DFT results

DFT-PBE predicts that cubic Si7Ge in P-43m, no. 215 has a conventional cell volume of 167.1 Å³ and a number of formula units Z of 1.
PET-OMat-S (machine-learned potential) predicts that rhombohedral Cu2Pt3 in R-3m, no. 166 has a cell volume V (hexagonal axes, Z = 3) of 214.0 Å³ and a volume per atom of 14.27 Å³.
DFT-PBEsol gives rock-salt ScP a volume of the conventional unit cell (Z = 4) of 144.6 Å³.
r2SCAN+rVV10 predicts that Na2Ga2Te3Se in C2 has a volume of the conventional unit cell of 494.2 Å³ and a number of formula units Z of 2.